Within DFT-r2SCAN, LiNb(PO₄)₂ [No. 12] is found to have an electrons per atom (filled shells, Nb 4d) of 2.5, a band centre from the valence band top (filled shells, Nb 4d) of -4.62 eV, an electrons per atom (filled shells, P 3p) of 1.0, a band centre from the valence band top (filled shells, P 3p) of -4.94 eV, an electrons per atom (filled shells, O 2p) of 5.0 and a band centre from the valence band top (filled shells, O 2p) of -2.76 eV.